Calculated properties

Calculations on Mg<sub>3</sub>RhCu<sub>2</sub>(110) surface [P4/mmm] (4.4-Å-thick slab) with r2SCAN yield a work function of 3.51 eV.
Calculations on Cu<sub>6</sub>Ge(11-20) surface [R-3m] (Cu<sub>6</sub>Ge termination above Cu<sub>6</sub>Ge) with r2SCAN yield a work function of 4.86 eV.
Calculations on Cu<sub>3</sub>Si(111) surface [Pm-3m] (4.2-Å-thick slab) with LDA yield a work function of 4.97 eV.
Calculations on Heusler LiPd<sub>2</sub>Ge(221) surface with r2SCAN yield a work function of 3.82 eV.
With PBEsol, we obtain for the (110) surface of Au5CuBi4 [I4] (12.1 Å film) a work function of 4.34 eV.
Calculations on Cu<sub>2</sub>MgSnTe<sub>4</sub>(001) surface [P-42m] (half a layer of Cu termination above 2 Te) with r²SCAN+rVV10 yield a work function of 4.91 eV.
Calculations on the (11-20) surface of Sc3ZnAl3Ge2 [P-62m] (ending in 2 Al over ZnGe2) with r2SCAN yield a work function of 4.23 eV.
Calculations on BaFe<sub>2</sub>Si<sub>2</sub>(101) surface [I4/mmm] (11.4-Å-thick slab) with LDA (remark: doubtful) yield a work function of 3.90 eV.
With r2SCAN, we obtain for Hf<sub>4</sub>NiP(001) surface [P4/mcc] (NiP termination above 4 Hf) a work function of 4.31 eV.
Calculations on Cu<sub>7</sub>Al<sub>3</sub>(110) surface [C2/m] (3.6-Å-thick slab) with PBEsol (remark: doubtful: the cells may differ in a second way, such as a distortion that only some of them made, so their differences needn't come from the stated change) yield a work function of 4.50 eV.
With r2SCAN, we obtain for Ta<sub>3</sub>Pd<sub>2</sub>(103) surface [I4/mmm] (half a layer of Ta termination above Ta and Pd) a work function of 3.96 eV.
With r2SCAN, we obtain for Hf<sub>4</sub>GaN<sub>2</sub>(0001) surface [P6<sub>3</sub>/mmc] a work function of 4.64 eV.